Calculated properties

crystal  symmetry  case  method  remark  result
zircon-type lutetium orthovanadate  No. 141  (310) face  r2SCAN  -  E_surf 0.8 J m⁻²
TiC/O-terminated diamond (111) contact  -  -  r²SCAN with HSE06 band edges  this method failed its lab check  E_c − E_F at the interface 3.54 eV; E_F − E_v at the interface 1.76 eV
In5N2PAs2  No. 160  (0001) in-plane biaxial strain of +2.4%  PET-OMAD-S (machine-learned potential)  -  energy difference ΔE with respect to the unstrained lattice 9.955 meV per atom; mean in-plane stress σ_∥ (positive = tensile) 2.909 GPa
LaScSi  I4/mmm  -  r2SCAN  -  number of electrons in occupied 5d states per La atom 2.2; occupied La 5d band centre relative to E_F -1.58 eV; number of electrons in occupied 4f states per La atom 0.1; occupied La 4f band centre relative to E_F -1.24 eV; number of electrons in occupied 3d states per Sc atom 1.7; occupied Sc 3d band centre relative to E_F -1.45 eV
RbO2Cl  No. 63  +5.4% [001]/[100] shear strain  PBEsol  without LO-TO splitting  top zone-centre optical mode 804 cm-1
IrMnTi2  No. 123  -  r2SCAN  -  atomic volume 14 Å3/atom
double perovskite barium magnesium tungstate  No. 225  H at an interstitial site  r²SCAN with HSE06 band edges  further charges may be stable  unpaired electron number in the q = +1 state 0.00; unpaired electron number in the q = 0 state 1
KBePO4  Pna21  -  r2SCAN  -  static ε_r 7
Al2Ir2Fe2TiHf  No. 115  -  r2SCAN  -  mean Bader effective charge Q_B of Hf 1.64 e; mean Bader effective charge Q_B of Ti 1.51 e; mean Bader effective charge Q_B of Fe -0.63 e; mean Bader effective charge Q_B of Ir -2.90 e; mean Bader effective charge Q_B of Al 1.96 e
SnWS2Se2  No. 164  -  LDA  -  electronic density of states near the Fermi level (within about 0.2 eV) 0.251 states/eV per atom
NiMo0.375W0.625O4  No. 13  random-alloy phase  r²SCAN+U  -  avg. NN spacing (W–O) 1.94 Å; avg. NN spacing (Mo–O) 1.94 Å
NiPd2Pt2  I4/mmm  -  r2SCAN  -  Ni-site V_zz 1.51 ×10²¹ V/m²; Ni quadrupolar asymmetry parameter η_Q 0.00; Ni quadrupolar coupling constant C_Q (absolute value) 5.93 MHz; max. NQR freq. (Ni) 2.96 MHz; Pd-site V_zz -0.99 ×10²¹ V/m²; Pd quadrupolar asymmetry parameter η_Q 0.00